Calculated properties

Compound	Symmetry	Functional	Result
monoclinic Au<sub>5</sub>Ta	C2/m, #12	PET-MAD-S 1.6 (machine-learned potential)	cell volume V 212.6 Å³; number of formula units Z 2
trigonal Na<sub>6</sub>OSe<sub>2</sub>	P-3m1, #164	DFT-HSE06	volume of the conventional unit cell (Z = 1) 181.0 Å³
tetragonal AlLaO<sub>8</sub>Ta<sub>2</sub>	I-4, #82	DFT-r2SCAN	unit cell volume (Z = 2) 278.2 Å³; volume per atom 11.59 Å³
cubic Pb<sub>6</sub>SrY	Fm-3m, #225	optB88-vdW	cell volume (Z = 4) 986.2 Å³